First-principles data

According to PBE, orthorhombic Co1 Nd1 Rb1 Se3 in Cmcm has a unit-cell volume of 734.2 Å³, a number of atoms in the cell of 24 and a volume per atom of 30.59 Å³.
According to r2SCAN, monoclinic Cu1 Mg2 Si2 in C2/m has a unit-cell volume (20 atoms) of 330.2 Å³.
At the WC level, KHgSb in P63mc shows a unit-cell volume (Z = 2) of 232.3 Å³.
According to r²SCAN+U, tetragonal Cu2 F8 Mn1 in I-42m has a unit-cell volume of 228.6 Å³ and a number of formula units Z of 2.
At the r²SCAN+D3(BJ) level, hexagonal Mo1 Se6 W2 in P-6m2 shows a unit-cell volume (Z = 1) of 190.1 Å³.
At the r²SCANh level, WCl4 in C2/m shows a unit-cell volume of 496.4 Å³, a number of atoms in the cell of 20 and a volume per atom of 24.82 Å³.
At the SevenNet-l3i5 (machine-learned potential) level, CdSnAl4O8 in C2/m shows a unit-cell volume (Z = 2) of 321.8 Å³.
At the r2SCAN level, orthorhombic Fe1 V11 in Immm shows a unit-cell volume of 309.3 Å³, a number of atoms in the cell of 24 and a volume per atom of 12.89 Å³.
According to PET-OMAD-S (machine-learned potential), Hf3Zr3Ta2N2 in Fmmm has a unit-cell volume (40 atoms) of 694.2 Å³.
At the r2SCAN level, cubic Co1 Ru1 Zr2 in Fm-3m shows a unit-cell volume (16 atoms) of 272.3 Å³.
At the PBEsol level, defect chalcopyrite zinc aluminum selenide shows a unit-cell volume (14 atoms) of 330.0 Å³.
According to r2SCAN, Nd2Ni5Rh5 in Pmmm has a unit-cell volume (Z = 1) of 184.1 Å³ and a volume per atom of 15.34 Å³.
According to r2SCAN, monoclinic Ag4 Zr1 in C2/m has a unit-cell volume of 181.4 Å³, a number of formula units Z of 2 and a volume per atom of 18.14 Å³.
At the r2SCAN level, monoclinic Au1 Sr2 Zn1 in P21/m shows a unit-cell volume of 242.9 Å³, a number of atoms in the cell of 8 and a volume per atom of 30.37 Å³.
At the HSE06 level, Ta4Pt in R-3m shows a unit-cell volume (hexagonal axes) of 259.5 Å³ and a number of atoms in the cell of 15.
At the r²SCAN+rVV10 level, orthorhombic Cl3 Rb1 Sr1 in Pnma shows a unit-cell volume of 652.4 Å³ and a number of formula units Z of 4.
At the optB86b-vdW level, rhombohedral Al1 F6 Tl1 in R-3 shows a unit-cell volume (hexagonal axes) of 304.8 Å³ and a number of formula units Z of 3.
At the PET-OMAD-S (machine-learned potential) level, Al3NPAs in P3m1 shows a unit-cell volume (Z = 1) of 105.1 Å³ and a volume per atom of 17.52 Å³.
According to PBEsol, Ti4Mo3Ir in Pmmm has a unit-cell volume (Z = 1) of 120.2 Å³.
According to PBEsol, monoclinic ordered CaGeSe1.5Te1.5 in Cm has a unit-cell volume (20 atoms) of 553.8 Å³ and a volume per atom of 27.69 Å³.
According to r2SCAN, orthorhombic Hf2 N2 Te1 in Immm has a unit-cell volume of 191.3 Å³, a number of atoms in the cell of 10 and a volume per atom of 19.13 Å³.
According to r²SCAN+rVV10, BaSrIr2Si2 in P4mm has a unit-cell volume of 155.3 Å³ and a number of atoms in the cell of 6.
According to HSE06, orthorhombic Cu1 Si2 Sr1 in Cmcm has a unit-cell volume (Z = 4) of 308.0 Å³.
At the PBEsol level, NiAl3 in R-3m shows a unit-cell volume (hexagonal axes) of 170.5 Å³, a number of formula units Z of 3 and a volume per atom of 14.21 Å³.
According to r2SCAN, rhombohedral Ba2 I7 La1 in R-3m has a unit-cell volume (hexagonal axes, 60 atoms) of 4511 Å³.
According to LDA, monoclinic Li3 P1 S2 Se2 in P21 has a unit-cell volume (16 atoms) of 317.1 Å³.
According to SevenNet-0 (machine-learned potential), rhombohedral Al1 Na1 O6 Sn2 in R3 has a unit-cell volume (hexagonal axes) of 349.3 Å³ and a number of formula units Z of 3.
At the r2SCAN level, YIr2In in Fm-3m shows a unit-cell volume of 290.7 Å³ and a number of atoms in the cell of 16.
At the MACE-MPA-0 (machine-learned potential) level, trigonal In1 Pb1 Sb1 in P3m1 shows a unit-cell volume (Z = 1) of 96.73 Å³ and a volume per atom of 32.24 Å³.
According to PET-OMat-S (machine-learned potential), orthorhombic Hf1 Nb1 Si4 in Amm2 has a unit-cell volume of 188.8 Å³ and a number of formula units Z of 2.
At the r2SCAN level, CdZn2SeTe2 in P2 shows a unit-cell volume (6 atoms) of 154.8 Å³.
At the PET-OMat-S (machine-learned potential) level, orthorhombic ordered Mg0.125Zn0.875Se0.125Te0.875 in Pmm2 shows a unit-cell volume (16 atoms) of 468.7 Å³.